Simulation summary

## NiPdPt [Cmcm]
r2SCAN results
magnitude of the Ni spin magnetic moment with spin-orbit coupling: 1.07 μ_B
magnitude of the Pd spin magnetic moment with spin-orbit coupling: 0.25 μ_B
magnitude of the Pt spin magnetic moment with spin-orbit coupling: 0.36 μ_B
net spin moment with SOC: 1.60 μB per formula unit

## YIn4N5 [I-4m2]
PBEsol results
average volume per atom: 15.9 Å^3/atom

## AlPO4 [C2]
r2SCAN results
elastic constant C44: 10.2 GPa
elastic constant C55: 35.7 GPa
elastic constant C66: 24.4 GPa
elastic constant C15: -10.5 GPa
elastic constant C25: 5.8 GPa
elastic constant C35: -4.8 GPa

## ZrNb5N6 [P-6m2]
LDA results
remark: doubtful: it includes the strain energy of another functional's geometry
formation energy: -1.85 eV atom⁻¹

## Sr3Ag2In9 [Immm]
r2SCAN results
formation energy: -0.43 eV atom⁻¹

## Mg2Ti4CN [P-3m1], P-on-C substitution, 1 in 4
HSE06 results
substitutional energy: 0.84 eV

## Ca2Hf3S8 [C2/m]
r2SCAN results
bandgap pressure coefficient α_P: -34.4 meV/GPa
theoretical change in band gap per unit volumetric strain: 2.05 eV
theoretical hydrostatic deformation potential of the lowest direct gap (dE/d ln V): 1.97 eV
bulk modulus under hydrostatic loading: 59.6 GPa

## Ca2CoRhO6 [P-1]
r2SCAN+U results
net magnetization: 0.00 μB per atom

## YCuSe2 [P3m1]
r2SCAN results
energy above the hull (EAH): 12 meV/atom
atomisation energy per atom: 4.69 eV atom⁻¹
density: 5.58 g/cm^3
measured: YCuSe2 (trigonal, P-3): density 5.57 g/cm³ (X-ray)

## PtCuAuZn [Pmmm]
r2SCAN results
interband contribution to ε_2 at 0.5 eV: 20
interband contribution to ε_2 at 0.75 eV: 24
interband contribution to ε_2 at 1 eV: 33
interband contribution to ε_2 at 1.25 eV: 34
interband contribution to ε_2 at 1.5 eV: 29
interband contribution to ε_2 at 2 eV: 18

## Y3SbSe2 [Immm]
r2SCAN+rVV10 results
ρλ product along the least favorable axis: 17.8 ×10⁻¹⁶ Ω m²

## LiFeF3 [P2_1/m]
r2SCAN+U results
largest sphere-integrated spin magnetisation: 3.45 μ_B
average spin splitting within 1 eV below the valence band maximum: 0.000 eV
mean spin splitting ⟨ΔE_s⟩ of the empty bands (lowest 1 eV): 0.004 eV
energy difference E_non-AM − E_AM between the most stable non-altermagnetic and altermagnetic orders: 0.0 meV per magnetic atom

## CuNb13O33 [C2/m], self-trapped hole
r2SCAN results
remark: By its imaginary polar vibration the perfect crystal would distort at 0 K, and these numbers are for the undistorted form
polaron self-trapping energy: 0.36 eV
level position above the VBM: 0.89 eV
lattice deformation energy: 0.53 eV
hopping energy barrier E_hop: 0.06 eV

## BaSr2CaTe4 [P2/m], Sb-on-Te substitution (next to 1 Ba, 2 Ca and 3 Sr), 1 in 16
PBEsol results
remark: doubtful: the moment doesn't fit the electron count, so bands are partly filled on this k-mesh
total magnetization of the cell: 0.664 μ_B
maximum local spin moment: 0.294 μ_B

## V2Co3 [Immm], at 12 GPa
r2SCAN results
minimum optical phonon frequency ω_min at the Γ point (imaginary modes negative): 135.6 cm-1

## TaIrSi [Pnma]
HSE06 with spin–orbit coupling results
S_c (undoped, 300 K): 2 uV/K
S_c (undoped, 600 K): 2 uV/K
S_c (undoped, 900 K): 3 uV/K

## Ru2CuAl [P2/m]
r2SCAN results
average volume per atom: 13.3 Å^3/atom

## TiWN2 [Pnma]
r2SCAN results
net magnetization: 0.00 μB per atom

## Li2USnSe4 [P2/m]
r2SCAN results
J_s: 0.12 T

## Y4AlSi3 [Pmm2]
r2SCAN results
remark: metallic, and in good metals electrons carry most of the heat
Pugh's ductility index (B/G): 1.36
longitudinal wave velocity: 6.29 km/s
sound velocity v_T (shear mode): 3.83 km/s
average acoustic velocity: 4.23 km/s
characteristic Debye temperature Θ: 446 K
κ_L,min: 0.97 W m⁻¹ K⁻¹

## ZrCuGaSe3 [Cmcm]
HSE12s results
theoretical E_g^dir: 0.939 eV

## La6Al2O [Fm-3m], +1.5% uniaxial strain along [110]
MACE-MPA-0 (machine-learned potential) results
remark: without LO-TO splitting
highest Γ-point phonon frequency: 243 cm-1

## Ac2Zn2O5 [Pnma]
r2SCAN+U results
formation energy: -2.79 eV atom⁻¹

## amorphous Fe79B13P8
r2SCAN results
remark: a learned potential made the glass
isochoric specific heat capacity from harmonic phonons at 500 K: 0.491 kJ/(kg K)
isochoric specific heat capacity from harmonic phonons at 600 K: 0.499 kJ/(kg K)

## Pt5Ga3/3C-SiC(100)
r2SCAN results
interface energy: 0.51 J/m^2

## Ti3Mn2Pd [P4/mmm]
r2SCAN-L results
density of states N(E) averaged over approximately E_F ± 0.2 eV: 0.387 states/eV per atom

## La3IrAs [Cmcm], 193Ir Mössbauer spectrum
r2SCAN+rVV10 results
iridium isomer shift referenced to metallic iridium: 3.77 mm/s

## Ca3CoN3 [P6_3/m]
r2SCAN results
average volume of calcium atoms by Bader partitioning: 13.3 Å^3
average volume of cobalt atoms by Bader partitioning: 14.3 Å^3
average volume of nitrogen atoms by Bader partitioning: 18.7 Å^3

## Cu3PS4 [Pmn21], Cu migration by the interstitial mechanism, charge: 1, path: the easiest that leads in all three directions
r2SCAN on a learned potential's paths results
3D migration barrier: 0.21 eV

## V5Ru6Zn [Cmmm]
r2SCAN results
elastic constant C11: 408 GPa
elastic constant C12: 177 GPa
elastic constant C13: 190 GPa
elastic constant C22: 396 GPa
elastic constant C23: 186 GPa
elastic constant C33: 385 GPa

## CdZn3Se4 [P-43m]
PBEsol, with HSE06's band energies results
acoustic phonon contribution to electron resistivity (to the nearest 5%): 0.00 %
momentum relaxation time τ_m of electrons: 61 fs
mobility of electrons along the most favourable axis, calculated with full matrix elements: 790 cm2/V·s
n-type Seebeck coefficient magnitude predicted by that model for 10¹⁸ carriers/cm³: 210 uV/K
electron density-of-states effective mass (HSE06): 0.13 m0
percentage of hole resistivity due to acoustic phonon scattering (rounded to the nearest 5%): 5 %

## orthorhombic LaBO3(011) grown on hexagonal WSe2(0001)
r2SCAN+rVV10 with HSE06 band edges results
hole barrier from the film into the substrate: -1.10 eV
electron barrier from the substrate into the film: 4.22 eV